Lu3Sb4Sc in Pm-3m, +1.5% uniaxial strain along [111] | rMS-RPBEl (remark: doubtful) | extinction coefficient at 589 nm: 2.139